{"compound": "MnP-type MoAs", "space_group": "Pnma", "system": "(011) surface", "method": "DFT-r2SCAN", "specific surface energy [J/m²]": 1.38}
{"compound": "Sc4NiRu2In", "space_group": "R-3m", "method": "DFT-r2SCAN", "interband ε_2 at 0.5 eV": 114, "interband ε_2 at 0.75 eV": 61, "interband ε_2 at 1 eV": 34, "interband ε_2 at 1.25 eV": 17, "interband ε_2 at 1.5 eV": 11, "interband ε_2 at 2 eV": 11}